Q: What does r2SCAN+U give for monoclinic Rb₅LiNiSi₂O₈ (#15)?
A: The rms displacement at 298 K (Rb, a) is 0.170 Å, the rms displacement at 298 K (Rb, b) is 0.136 Å, the rms displacement at 298 K (Rb, c) is 0.138 Å, the rms displacement at 298 K (Li, a) is 0.113 Å, the rms displacement at 298 K (Li, b) is 0.139 Å and the rms displacement at 298 K (Li, c) is 0.122 Å.

Task: estimate the r2SCAN result for monoclinic Rb₂WO₂F₄ (#8).
Answer: bulk modulus 29 GPa

Q: What does HSE06 give for the (Sr_Hf–Ta_Hf) defect complex in HfZrO₄ (#7) (alloy in an ordered configuration)?
A: The binding energy (positive if they attract) (Fermi level at mid-gap) is 0.47 eV and the binding energy (positive if they attract) (between neutral defects) is 3.63 eV.

Q: What does r2SCAN give for Sr2MgUO6 (P21/c)?
A: The nearest neighbours (U–O) is 2.08 Å, the nearest neighbours (Mg–O) is 2.11 Å and the nearest neighbours (Sr–O) is 2.52 Å.